formula, space group, theory, unit cell volume [Å³], number of atoms in the cell
BiIn3Te4, "I4/mmm, #139", r²SCAN+rVV10, 495.4, 16
Tl3CuNb2Se12, "P2_1/c, #14", rev-vdW-DF2, 1910, 72